| Compound | Space group | System | Method | Median heat-carrier speed in the most thermally conductive direction [km s⁻¹] | Median phonon lifetime (heat-carrying modes, κ_max direction) [ps] |
|---|---|---|---|---|---|
| MnRb2Te2 | Ibam | at a temperature of 300 K | r2SCAN+rVV10 | 1.2 | 8.4 |